crystal & space group & theory & result \\
\hline
SnRu$_2$Se$_4$ & P1, triclinic & r²SCAN+rVV10 & unit cell volume 274.0 Å³; number of formula units Z 2 \\
MgHgI4 & P-4m2 & CHGNet 0.3.0+D3(BJ) (machine-learned potential) & unit cell volume (6 atoms) 234.7 Å³; volume per atom 39.11 Å³ \\
ordered Ge$_{0.5}$Sn$_{0.5}$PbC & I-4m2, tetragonal & HISS & unit cell volume (12 atoms) 257.5 Å³; volume per atom 21.46 Å³ \\
Li3V6O13 & C2/m & PBE+U & unit cell volume 488.0 Å³; number of atoms in the cell 44 \\
CaLa$_2$Ga$_3$ & P4/mmm, tetragonal & BEEF-vdW & unit cell volume 159.7 Å³; number of atoms in the cell 6 \\
Lu$_2$O$_2$Te & I4/mmm, tetragonal & r²SCAN+rVV10 & unit cell volume 178.2 Å³; number of atoms in the cell 10 \\
Zr4CN3 & Pm-3m & GGA-PBE & unit cell volume (Z = 1) 99.42 Å³ \\
Y5AgSe8 & F-43m & r²SCAN+rVV10 & unit cell volume 1625 Å³; number of atoms in the cell 56 \\
Ho$_7$Rh$_3$ & P6$_3$mc, hexagonal & r²SCAN & unit cell volume (Z = 2) 498.2 Å³; volume per atom 24.91 Å³ \\
Ra3Au2 & P4/mbm & r²SCAN & unit cell volume 406.9 Å³; number of formula units Z 2 \\
LaAg2In & Fm-3m & SevenNet-l3i5 (machine-learned potential) & unit cell volume (Z = 4) 383.3 Å³ \\
hcp Ag & P63/mmc & GFN1-xTB (tight binding) & unit cell volume 37.86 Å³; number of atoms in the cell 2 \\
ordered Zn$_{0.5}$Cd$_{0.5}$SiP$_{1.5}$As$_{0.5}$ & P1, triclinic & r²SCAN+rVV10 & unit cell volume (8 atoms) 164.0 Å³ \\
WSTe & F-43m, cubic & HSE12 & unit cell volume (48 atoms) 1067 Å³; volume per atom 22.22 Å³ \\
YNiIn & P-62m, hexagonal & GGA-PBEsol & unit cell volume 175.0 Å³; number of atoms in the cell 9 \\
SrCa2Zn2 & P4/mbm & r²SCAN & unit cell volume 304.8 Å³; number of atoms in the cell 10; volume per atom 30.48 Å³ \\